Simulation summary

With DFT (r2SCAN), we obtain for InMoPd6 in P4/mmm a computed band gap of 0.0 eV.